VHfCN in No. 119 / HISS / conventional cell volume (16 atoms) 170.0 Å³
CuCdGaS3 in No. 8 / r²SCAN+D3(BJ) / conventional cell volume (Z = 2) 244.0 Å³
Y4CoSi2 in No. 62 / r²SCAN / conventional cell volume (56 atoms) 1305 Å³ / volume per atom 23.30 Å³
ZrS in P4/nmm / SOGGA / conventional cell volume (Z = 2) 68.37 Å³
hafnia in No. 60 / HSE06 / conventional cell volume (Z = 4) 147.4 Å³
calcium metaborate in No. 5 / r²SCAN / conventional cell volume 153.0 Å³ / number of formula units Z 2
TaNbTiN3 in No. 38 / PBEsol / conventional cell volume 123.4 Å³ / number of formula units Z 2
PbZnBiI in No. 187 / rev-vdW-DF2 / conventional cell volume (8 atoms) 279.3 Å³